SrZrO3 (R-3)
functional: optB88-vdW
cell volume V (hexagonal axes, 30 atoms): 453.4 Å³

Pb2GeSe3 (C2/m, No. 12)
functional: GGA-PBEsol
cell volume V: 312.2 Å³
number of formula units Z: 2

BiVP2Br2 (Pm, No. 6)
functional: PBE+D3(BJ)
cell volume V: 142.4 Å³
number of atoms in the cell: 6

SrN4 (Pnma, No. 62)
functional: r²SCAN
volume of the conventional unit cell: 287.4 Å³
number of atoms in the cell: 20

Na7Co2O6 (C2/c, No. 15)
functional: BLYP
unit cell volume: 900.0 Å³
number of atoms in the cell: 60

ordered Mg0.5Cd0.5Te (I-42d, No. 122)
functional: r2SCAN+rVV10
unit cell volume (16 atoms): 543.5 Å³

I4BrCl (P1)
functional: rVV10
volume of the unit cell: 474.4 Å³
number of atoms in the cell: 12
volume per atom: 39.53 Å³

TiBr2 (P-3m1, No. 164)
functional: LDA
volume of the conventional unit cell (3 atoms): 64.53 Å³